At the r²SCAN with HSE06 band edges level, a substitutional tin impurity at the bismuth site in DyPdBi [F-43m, no. 216] (defect formation energy minimized over growth conditions) (remark: Its formation energy is below zero at every Fermi level, so either the crystal takes up this defect in bulk, or a competing phase that would limit it isn't listed) shows a defect formation energy at mid-gap of -0.37 eV.